Simulation summary

Compound; Space group; Case; Theory; Remark; Result
InSe3; #1; substitutional N on the Se site (N_Se), site 1a at 0.98 0.73 0.35; r2SCAN+rVV10 with HSE06 band edges; -; "no-phonon line energy for electron trapping by the defect in charge state 0 0.72 eV; reorganization energy for electron capture by the q = 0 defect 0.55 eV; avg. phonon energy (e⁻ capture at q = 0) 28 meV; Huang–Rhys factor S (lower bound, electron capture, q = 0) 19.3; classical nonradiative multiphonon (NMP) barrier for electron capture in charge state 0 0.01 eV"
ZrO2; P42/nmc; Mo on Zr's site; HSE06 hybrid DFT; -; "no-phonon line energy for electron trapping by the defect in charge state +2 2.98 eV; reorganization energy for electron capture by the q = +2 defect 1.07 eV; avg. phonon energy (e⁻ capture at q = +2) 90 meV; Huang–Rhys factor S (lower bound, electron capture, q = +2) 11.9; classical nonradiative multiphonon (NMP) barrier for electron capture in charge state +2 0.85 eV; Eem (radiative e⁻ capture, initial charge +2) 1.91 eV"
Au2O(SeO3)2; Pba2; Cl on O's site, site 2a at 0 0 0.69; r2SCAN+rVV10 with HSE06 band edges; -; "ZPL energy for hole capture by the 0 charge state 1.90 eV; relaxation energy for hole capture in charge state 0 0.40 eV; average phonon energy ⟨ħω⟩ for hole trapping at a defect of charge 0 62 meV; HR factor S, lower limit (h⁺ capture, charge state 0) 6.5; classical NMP hole-capture barrier (initial charge state 0) 1.40 eV; peak emission energy Eem for hole capture at charge 0 (if radiative) 1.50 eV"
MgB7; Imma; Mg vacancy, site 4e at 0 0.25 0.63; r2SCAN with HSE06 band edges; -; "no-phonon line energy for electron trapping by the defect in charge state -1 1.09 eV; reorganization energy for electron capture by the q = -1 defect 0.50 eV; avg. phonon energy (e⁻ capture at q = -1) 58 meV; Huang–Rhys factor S (lower bound, electron capture, q = -1) 8.6; classical nonradiative multiphonon (NMP) barrier for electron capture in charge state -1 0.18 eV; Eem (radiative e⁻ capture, initial charge -1) 0.59 eV"
La4Si2O7S3; #141; S monovacancy (V_S), site 4a at 0 0.75 0.12; r2SCAN with HSE06 band edges; further charges may be stable; "ZPL energy for hole capture by the +1 charge state 2.50 eV; relaxation energy for hole capture in charge state +1 0.72 eV; average phonon energy ⟨ħω⟩ for hole trapping at a defect of charge +1 42 meV; HR factor S, lower limit (h⁺ capture, charge state +1) 17.1; classical NMP hole-capture barrier (initial charge state +1) 1.11 eV; peak emission energy Eem for hole capture at charge +1 (if radiative) 1.78 eV"
CaIrO3-type magnesium metagermanate; -; substitutional Li on the Mg site (Li_Mg); r2SCAN with HSE06 band edges; further charges may be stable; "no-phonon line energy for electron trapping by the defect in charge state 0 3.39 eV; reorganization energy for electron capture by the q = 0 defect 1.43 eV; avg. phonon energy (e⁻ capture at q = 0) 70 meV; Huang–Rhys factor S (lower bound, electron capture, q = 0) 20.3; classical nonradiative multiphonon (NMP) barrier for electron capture in charge state 0 0.67 eV; Eem (radiative e⁻ capture, initial charge 0) 1.96 eV"
3R-MoTe2; R3m; interstitial Te; r2SCAN+rVV10 with HSE06 band edges; further charges may be stable; "no-phonon line energy for electron trapping by the defect in charge state +2 1.06 eV; reorganization energy for electron capture by the q = +2 defect 0.27 eV; avg. phonon energy (e⁻ capture at q = +2) 10 meV; Huang–Rhys factor S (lower bound, electron capture, q = +2) 25.9; classical nonradiative multiphonon (NMP) barrier for electron capture in charge state +2 0.58 eV; Eem (radiative e⁻ capture, initial charge +2) 0.79 eV"
ordered MoSe1.5S0.5; #156; substitutional F on the Se site (F_Se), site 1a at 0 0 0.62; r2SCAN+rVV10 with HSE06 band edges; -; "ZPL energy for hole capture by the 0 charge state 0.76 eV; relaxation energy for hole capture in charge state 0 0.35 eV; average phonon energy ⟨ħω⟩ for hole trapping at a defect of charge 0 22 meV; HR factor S, lower limit (h⁺ capture, charge state 0) 16.0; classical NMP hole-capture barrier (initial charge state 0) 0.12 eV; peak emission energy Eem for hole capture at charge 0 (if radiative) 0.41 eV"
CsKZrS3; #15; substitutional Ba on the Cs site (Ba_Cs); r2SCAN+rVV10 with HSE06 band edges; further charges may be stable; "ZPL energy for hole capture by the 0 charge state 2.25 eV; relaxation energy for hole capture in charge state 0 0.54 eV; average phonon energy ⟨ħω⟩ for hole trapping at a defect of charge 0 31 meV; HR factor S, lower limit (h⁺ capture, charge state 0) 17.3; classical NMP hole-capture barrier (initial charge state 0) 1.35 eV; peak emission energy Eem for hole capture at charge 0 (if radiative) 1.71 eV"
BeO; P42/mnm; N on O's site; r2SCAN with HSE06 band edges; -; "no-phonon line energy for electron trapping by the defect in charge state 0 6.08 eV; reorganization energy for electron capture by the q = 0 defect 1.37 eV; avg. phonon energy (e⁻ capture at q = 0) 111 meV; Huang–Rhys factor S (lower bound, electron capture, q = 0) 12.4; Eem (radiative e⁻ capture, initial charge 0) 4.70 eV"
MgCdTe2; I-42d; Mg vacancy; r2SCAN+rVV10 with HSE06 band edges; further charges may be stable; "no-phonon line energy for electron trapping by the defect in charge state -1 1.36 eV; reorganization energy for electron capture by the q = -1 defect 0.41 eV; avg. phonon energy (e⁻ capture at q = -1) 15 meV; Huang–Rhys factor S (lower bound, electron capture, q = -1) 26.8; classical nonradiative multiphonon (NMP) barrier for electron capture in charge state -1 0.54 eV; Eem (radiative e⁻ capture, initial charge -1) 0.94 eV"
Wadsley–Roth Nb9O21(PO4); #82; O self-interstitial (O_i); r2SCAN with HSE06 band edges; By its imaginary polar vibration the perfect crystal would distort at 0 K, and these numbers are for the undistorted form; "no-phonon line energy for electron trapping by the defect in charge state +1 2.15 eV; reorganization energy for electron capture by the q = +1 defect 1.75 eV"